Q: What does r²SCAN give for Ni4Ga2Ge5 (space group #166)?
A: The unit cell volume (hexagonal axes, Z = 3) is 480.8 Å³ and the volume per atom is 14.57 Å³.

Q: What does r²SCAN give for Al2SiTe (space group P-3m1)?
A: The unit cell volume is 213.4 Å³, the number of formula units Z is 2 and the volume per atom is 26.68 Å³.

Task: estimate the PBEsol result for BeS (space group Fm-3m).
Answer: unit cell volume 96.58 Å³ and number of atoms in the cell 8

Task: estimate the r²SCAN result for Sr3CoNbN4 (space group #19).
Answer: unit cell volume 636.8 Å³ and number of atoms in the cell 36

Q: What does r²SCAN give for TaAl (space group #65)?
A: The unit cell volume (4 atoms) is 66.17 Å³.

Task: estimate the r²SCAN+rVV10 result for CsBiTeS (space group #14).
Answer: unit cell volume (Z = 4) 576.8 Å³

Task: estimate the PET-MAD-S 1.6 (machine-learned potential) result for Ti2GaSi2 (space group #12).
Answer: unit cell volume 151.5 Å³ and number of formula units Z 2

Q: What does r²SCANh give for β-nickel monoaluminide?
A: The unit cell volume (Z = 1) is 23.28 Å³.

Q: What does MACE-MPA-0 (machine-learned potential) give for CoCu3 (space group #65)?
A: The unit cell volume (8 atoms) is 93.61 Å³ and the volume per atom is 11.70 Å³.

Q: What does MACE-MPA-0 (machine-learned potential) give for BiNbSe4 (space group #65)?
A: The unit cell volume is 344.0 Å³ and the number of atoms in the cell is 12.

Task: estimate the N12 result for BaMoPO6 (space group P312).
Answer: unit cell volume 120.6 Å³ and number of formula units Z 1

Task: estimate the HSE06+D3 result for SrGeOTeSe (space group P212121).
Answer: unit cell volume (Z = 4) 480.6 Å³

Task: estimate the HSE06 result for barium trisulfide (space group #113).
Answer: unit cell volume (Z = 2) 200.2 Å³

Task: estimate the r²SCAN result for Ba6Mg11F34 (space group P-1).
Answer: unit cell volume 671.2 Å³ and number of atoms in the cell 51

Q: What does r²SCAN give for MgSc3GeN5 (space group Pm)?
A: The unit cell volume (Z = 8) is 926.4 Å³ and the volume per atom is 11.58 Å³.

Task: estimate the MACE-MPA-0 (machine-learned potential) result for BaLa2Ni (space group #160).
Answer: unit cell volume (hexagonal axes, 12 atoms) 453.1 Å³